Calculated properties

Formula & Symmetry & Method & Result \\
\hline
Na$_{2}$Ni$_{3}$O$_{7}$ & P$\bar{1}$, no. 2 & r2SCAN+U & unit cell volume (24 atoms) 257.5 Å³ \\
MgCdSe$_{2}$ & P3m1, no. 156 & PET-OMat-S (machine-learned potential) & unit cell volume 113.6 Å³; number of atoms in the cell 4 \\
MgHg2ZnS4 & I-42m & DFT-PBEsol & conventional cell volume 367.3 Å³; number of atoms in the cell 16 \\
LaNi$_{3}$ & R$\bar{3}$m, no. 166 & DFT-r2SCAN & unit cell volume (hexagonal axes) 541.1 Å³; number of formula units Z 9 \\
Ga$_{2}$InAlO$_{6}$ & P$\bar{3}$m1 & DFT-PBEsol & volume of the unit cell (10 atoms) 106.9 Å³; volume per atom 10.69 Å³ \\
Ca$_{2}$ZrO$_{4}$ & P2$_{1}$/c, no. 14 & DFT-r2SCAN & unit-cell volume 197.4 Å³; number of formula units Z 2 \\
Rb2Hg3Sn2F12 & C2/m & r2SCAN+rVV10 & volume of the conventional unit cell 681.7 Å³; number of atoms in the cell 38 \\
Sn3HgS4 & Cmmm & DFT-HSE06 & cell volume V (16 atoms) 376.4 Å³ \\
VNb & Imma, no. 74 & DFT-PBEsol & unit cell volume (8 atoms) 122.4 Å³ \\
VWSe$_{2}$Te$_{2}$ & P3m1, no. 156 & rVV10 & cell volume V (Z = 1) 142.5 Å³ \\
Cu$_{8}$Al & I4/mmm, no. 139 & DFT-r2SCAN & volume of the conventional unit cell 211.0 Å³; number of formula units Z 2 \\
CaSrSeTe & R3m, no. 160 & SCAN & unit cell volume (hexagonal axes, 12 atoms) 379.4 Å³ \\
Cu5Si & Cmmm & vdW-DF2 & unit cell volume (12 atoms) 158.8 Å³ \\
SrPtZn & P$\bar{6}$2m, no. 189 & DFT-r2SCAN & cell volume (Z = 3) 196.8 Å³ \\
Sr2PtZn3 & Cm & DFT-r2SCAN & unit cell volume 283.9 Å³; number of atoms in the cell 12 \\
Ta3NbC4 & I4/mmm & DFT-PBEsol & unit cell volume 175.4 Å³; number of formula units Z 2 \\
NbTa$_{4}$Mo$_{4}$ & Imm2, no. 44 & SevenNet-l3i5 (machine-learned potential) & conventional cell volume (Z = 2) 308.2 Å³ \\
TiRuV2N4 & P3m1 & DFT-r2SCAN & unit cell volume 84.61 Å³; number of atoms in the cell 8 \\
K$_{3}$As$_{2}$Te$_{4}$ & P2$_{1}$/c, no. 14 & DFT-r2SCAN & unit cell volume 1413 Å³; number of atoms in the cell 36; volume per atom 39.26 Å³ \\
SrMgAu & Pnma, no. 62 & DFT-r2SCAN & conventional cell volume 315.4 Å³; number of formula units Z 4 \\
Hf$_{2}$MoAu & P4/mmm, no. 123 & DFT-PBEsol & unit-cell volume (4 atoms) 73.09 Å³ \\
La$_{5}$Pt$_{2}$Bi & I4/mcm, no. 140 & DFT-r2SCAN & volume of the conventional unit cell (32 atoms) 976.3 Å³ \\
CsCl-type CsBr & Pm$\bar{3}$m, no. 221 & SevenNet-0 (machine-learned potential) & unit cell volume (Z = 1) 84.90 Å³ \\
Ba$_{2}$Ag$_{4}$Se$_{5}$ & C2/m, no. 12 & r2SCAN+rVV10 & volume of the conventional unit cell 557.7 Å³; number of formula units Z 2 \\
LaBiO$_{4}$ & P2$_{1}$, no. 4 & DFT-r2SCAN & unit cell volume (Z = 4) 361.4 Å³ \\
ScNbSnB$_{2}$ & Amm2, no. 38 & DFT-r2SCAN & volume of the unit cell 147.4 Å³; number of atoms in the cell 10 \\
InGaMgO4 & R3m & DFT-PBEsol & conventional cell volume (hexagonal axes, 21 atoms) 245.2 Å³ \\
Mg2SnZn2O5 & R3m & DFT (LDA) & unit cell volume (hexagonal axes) 379.0 Å³; number of formula units Z 3; volume per atom 12.63 Å³ \\
HfWCSi & R3m, no. 160 & PET-MAD-S 1.6 (machine-learned potential) & conventional cell volume (hexagonal axes, Z = 3) 168.3 Å³; volume per atom 14.03 Å³ \\
AuSc23Se24S24 & P1 & DFT-r2SCAN & unit-cell volume 1562 Å³; number of atoms in the cell 72 \\
FeNiB$_{2}$ & Pmn2$_{1}$, no. 31 & DFT (LDA) & unit cell volume 60.20 Å³; number of formula units Z 2; volume per atom 7.526 Å³ \\
HfZrSi$_{4}$ & P$\bar{1}$, no. 2 & DFT-HSE06 & unit cell volume (12 atoms) 196.4 Å³; volume per atom 16.37 Å³ \\